Simulation summary

At the GGA-PBE level, Ga₅AlN₆ in R3, No. 146 shows a unit-cell volume (hexagonal axes) of 416.6 Å³, a number of formula units Z of 3 and a volume per atom of 11.57 Å³.

According to r2SCAN+rVV10, Ca₄SbCl₅ in C2/m, No. 12 has a unit cell volume of 583.2 Å³ and a number of formula units Z of 2.

According to r²SCAN, ordered MnAs₂.₅P₁.₅ in P1, No. 1 has a unit cell volume (10 atoms) of 166.9 Å³ and a volume per atom of 16.69 Å³.

According to SevenNet-l3i5 (machine-learned potential), rock-salt lanthanum nitride in Fm3̄m, No. 225 has a unit cell volume (Z = 4) of 149.5 Å³.

At the HSE06 level, bismuth tungstate (Bi₂WO₆) in Aea2, No. 41 shows a unit cell volume of 508.3 Å³ and a number of formula units Z of 4.

According to r²SCAN, YZr₃N₄ in Cmmm, No. 65 has a unit-cell volume (Z = 2) of 201.3 Å³.

According to r2SCAN+U, CuCoF₆ in P2/c, No. 13 has a unit cell volume of 184.0 Å³, a number of atoms in the cell of 16 and a volume per atom of 11.50 Å³.

At the r²SCAN level, Ca₂BiSb₂ in Immm, No. 71 shows a unit cell volume (Z = 2) of 304.9 Å³ and a volume per atom of 30.49 Å³.